1. monoclinic Zr3Sc5Si8 [C2]: DFT (PBE) conventional cell volume 575.0 Å³, number of formula units Z 2, volume per atom 17.97 Å³
2. Y3Cr5GeO14 [P3]: PBE+U conventional cell volume 286.3 Å³, number of formula units Z 1
3. trigonal BaSrTe2O8 [P-3m1]: DFT (r2SCAN) conventional cell volume 246.7 Å³, number of formula units Z 1
4. tetragonal Hf3Zn2Ga [P4/mmm]: PET-OMat-S (machine-learned potential) conventional cell volume 109.1 Å³, number of atoms in the cell 6, volume per atom 18.18 Å³
5. rhombohedral Ba2YBiO6 [R-3]: DFT (r2SCAN) conventional cell volume (hexagonal axes) 476.1 Å³, number of formula units Z 3
6. V12CrSi3 [Pmmm]: DFT (r2SCAN) conventional cell volume 205.0 Å³, number of formula units Z 1, volume per atom 12.81 Å³
7. tetragonal Pb2CGe [P-4m2]: DFT (PBEsol) conventional cell volume (Z = 1) 98.91 Å³, volume per atom 24.73 Å³
8. ZrTiS4 [P21212]: r²SCAN+rVV10 conventional cell volume 247.6 Å³, number of formula units Z 2
9. hexagonal CoRh [P-6m2]: DFT (PBE) conventional cell volume (2 atoms) 25.67 Å³
10. cubic CrIr3 [Pm-3m]: TPSS conventional cell volume (4 atoms) 54.96 Å³
11. triclinic TlYI4 [P-1]: DFT (r2SCAN) conventional cell volume (Z = 2) 530.9 Å³
12. tetragonal ZrScTi2V2Ru2 [P-4m2]: DFT (PBEsol) conventional cell volume (Z = 1) 126.9 Å³
13. Nb6ReRh [Pm-3]: DFT (r2SCAN) conventional cell volume 137.3 Å³, number of atoms in the cell 8
14. trigonal BaOsAsO6 [P312]: hybrid DFT (HSE06) (remark: not the ground state) conventional cell volume (9 atoms) 129.4 Å³, volume per atom 14.37 Å³
15. tetragonal SrAg2S2 [I4_1/amd]: vdW-DF conventional cell volume (20 atoms) 510.7 Å³
16. orthorhombic SrSc2S4 [Pnma]: DFT (r2SCAN) conventional cell volume 607.9 Å³, number of atoms in the cell 28
17. rhombohedral WMoC [R3m]: DFT (PBEsol) conventional cell volume (hexagonal axes, Z = 3) 109.9 Å³, volume per atom 12.21 Å³
18. orthorhombic Bi2Hf46O94(O2) [Imm2]: DFT (r2SCAN) conventional cell volume 3243 Å³, number of formula units Z 2, volume per atom 11.26 Å³
19. orthorhombic Gd2HfS5 [Pnma]: DFT (r2SCAN) conventional cell volume (Z = 4) 658.2 Å³
20. tetragonal MnCdAl2 [I4/mmm]: SevenNet-0 (machine-learned potential) conventional cell volume (8 atoms) 131.4 Å³, volume per atom 16.42 Å³
21. Ti3Ir2NiPb2Si [Amm2]: DFT (PBEsol) conventional cell volume 299.2 Å³, number of atoms in the cell 18
22. monoclinic NaCuO2 (sodium cuprate(III)) [C2/m]: DFT (PBE) conventional cell volume 97.74 Å³, number of formula units Z 2, volume per atom 12.22 Å³
23. cubic Zn4PbGeO8 [F-43m]: r²SCAN+rVV10 conventional cell volume 625.5 Å³, number of atoms in the cell 56
24. tetragonal Co3Al2 [P4/mmm]: MEAM (force field) conventional cell volume 115.7 Å³, number of formula units Z 2, volume per atom 11.57 Å³